Computed values

r2SCAN meta-GGA gives LaPuS₃ (space group Pnma, orthorhombic) a largest sphere-integrated spin magnetisation of 4.73 μ_B.
DD-RSH-CAM predicts that a Li-for-Ca substitution (Li_Ca) in breyite (calcium metasilicate) (space group P1̄, triclinic) (site 2i at 0.41 0.77 0.35) has a transition level ε(+1/−1) measured from the VBM of 2.56 eV and a transition level ε(+1/−1) measured down from the CBM of 6.31 eV.
r2SCAN meta-GGA predicts that the Pd/Ga₂AsSb(001) interface has a γ_int of -2.20 J/m².
r²SCAN+rVV10 gives Cs₂GeS₃ (space group C2/m, monoclinic) a m*_DOS (electrons) of 2.2 mₑ, a N_c at room temperature of 8.1e+19 cm^-3, an E_CB2 − E_CB1 of 0.46 eV, a m_h of 3.6 mₑ, a DOS effective mass m*_DOS (holes) of 3.5 mₑ and a valence band effective density of states N_v at room temperature of 1.6e+20 cm^-3.
DFT (PBEsol) gives Fe₂Sn₂Y (space group I4/mmm, tetragonal) (on the lattice of YPd2Sn2) a D(E) averaged from about 0.2 eV below to about 0.2 eV above E_F of 1.291 states/eV per atom, an electron spin polarization in an energy window around E_F of -64.22 % and a maximum site-projected spin moment of 2.382 μ_B.
r²SCAN+rVV10 predicts that ordered BaCuSb₀.₅As₀.₅ (space group P6̄m2, hexagonal) has a main component V_zz of the EFG tensor at Ba of -5.03 ×10²¹ V/m², an EFG asymmetry (Ba) of 0.00, an absolute value of eQV_zz/h at the barium nucleus of 28.7 MHz, a position of the highest-frequency peak in the barium NQR spectrum of 14.4 MHz, a main component V_zz of the EFG tensor at Sb of -5.54 ×10²¹ V/m² and an EFG asymmetry (Sb) of 0.00.
r²SCAN+rVV10 gives Cs3Hg2SnBr9 (space group P-3m1) an interband absorption edge of 0.88 eV, a solar absorptivity of the opaque material of 76 %, a luminous transmittance of a 10 nm thick film of 87 %, a bandwidth of hyperbolic dispersion of 0.00 eV and a mean interband ε″ (800–2500 nm) of 6.0.
r2SCAN meta-GGA predicts that NSiTa₃ (space group Cmcm, orthorhombic) has an elastic constant C44 of 110 GPa, an elastic constant C55 of 153 GPa and an elastic constant C66 of 162 GPa.